First-principles data

DFT (r2SCAN) run on Ca5Pt2Ag2 (Cmce, no. 64) finished: electrons per atom (filled shells, Pt 5d) = 9.5, band centre from the Fermi level (filled shells, Pt 5d) = -2.98 eV, electrons per atom (filled shells, Ag 4d) = 9.9, band centre from the Fermi level (filled shells, Ag 4d) = -5.07 eV
r2SCAN with HSE06 band edges run on barium hexafluorosilicate (BaSiF6) (R-3m, no. 166), Cr_Si defect finished: transition level above valence band (-1/-2) = 8.87 eV, transition level below conduction band (-1/-2) = 1.29 eV
r2SCAN and r2SCAN+rVV10 run on Ba3LaInS6 (R-3c, no. 167) finished: electronic permittivity = 5.42, ionic permittivity = 9.46, refractive index = 2.33, birefringence = 0.107, reflectance below the gap = 0.159, electronic polarisability = 42.8 Å³ per formula unit
r2SCAN+rVV10 run on silver-antimony-selenium-sulfur glass (20 at.% Ag, 23 at.% Sb, 7 at.% Se and 50 at.% S) (remark: a learned potential made the glass; this method failed its lab check; its conductivities tend to be low) finished: Allen-Feldman thermal conductivity at 300 K = 0.216 W/(m K), thermal diffusivity at 300 K = 0.134 mm²/s